cubic CuTi2S4 / r2SCAN / average phonon frequency of the Cu atoms 147 cm⁻¹ / average phonon frequency of the Ti atoms 182 cm⁻¹ / average phonon frequency of the S atoms 267 cm⁻¹
monoclinic Y2ZnRhO6 [P21/c] / r2SCAN / average phonon frequency of the Y atoms 171 cm⁻¹ / average phonon frequency of the Zn atoms 183 cm⁻¹ / average phonon frequency of the Rh atoms 260 cm⁻¹ / average phonon frequency of the O atoms 412 cm⁻¹
trigonal AgIrAsO6 [P-31c] / r2SCAN / ⟨ω_ph⟩ 366 cm⁻¹ / Debye temperature from the mean lattice vibrational frequency 701 K / width of the widest forbidden frequency range between phonon bands 55 cm⁻¹ / vibrational energy at 0 K 68.0 meV per atom / c_v at 298 K 0.358 J/(g K)
monoclinic ZnTeO4 [C2/c] / r2SCAN / average phonon frequency of the Zn atoms 171 cm⁻¹ / average phonon frequency of the Te atoms 252 cm⁻¹ / average phonon frequency of the O atoms 466 cm⁻¹
SrCu3Mn4O12 [Im-3] / r2SCAN+U / ⟨ω_ph⟩ 376 cm⁻¹ / Debye temperature from the mean lattice vibrational frequency 722 K / width of the widest forbidden frequency range between phonon bands 24 cm⁻¹ / vibrational energy at 0 K 70.0 meV per atom / c_v at 298 K 0.543 J/(g K)
monoclinic Hf2ZrS6 [C2/m] / r2SCAN+rVV10 / average phonon frequency of the Hf atoms 110 cm⁻¹ / average phonon frequency of the Zr atoms 156 cm⁻¹ / average phonon frequency of the S atoms 260 cm⁻¹
MgZnTe2 [Pmn21] / r2SCAN+rVV10 / average phonon frequency of the Mg atoms 235 cm⁻¹ / average phonon frequency of the Zn atoms 133 cm⁻¹ / average phonon frequency of the Te atoms 103 cm⁻¹
tetragonal MgMnGa4Se8 [P-4] / r2SCAN+rVV10 / average phonon frequency of the Mg atoms 251 cm⁻¹ / average phonon frequency of the Mn atoms 163 cm⁻¹ / average phonon frequency of the Ga atoms 177 cm⁻¹ / average phonon frequency of the Se atoms 149 cm⁻¹
La5Sn2O12 [C2/m] / r2SCAN / average phonon frequency of the La atoms 125 cm⁻¹ / average phonon frequency of the Sn atoms 195 cm⁻¹ / average phonon frequency of the O atoms 360 cm⁻¹
rhombohedral NiCr3(SO4)6 [R3] / r2SCAN+U / average phonon frequency of the Ni atoms 210 cm⁻¹ / average phonon frequency of the Cr atoms 310 cm⁻¹ / average phonon frequency of the S atoms 667 cm⁻¹ / average phonon frequency of the O atoms 515 cm⁻¹
K2BaTa2O7 [I4/mmm] / r2SCAN / average phonon frequency of the K atoms 136 cm⁻¹ / average phonon frequency of the Ba atoms 125 cm⁻¹ / average phonon frequency of the Ta atoms 177 cm⁻¹ / average phonon frequency of the O atoms 408 cm⁻¹
monoclinic SnCl2·2H2O [P21/c] / r2SCAN+rVV10 / average phonon frequency of the Sn atoms 93 cm⁻¹ / average phonon frequency of the O atoms 410 cm⁻¹ / average phonon frequency of the H atoms 1672 cm⁻¹ / average phonon frequency of the Cl atoms 144 cm⁻¹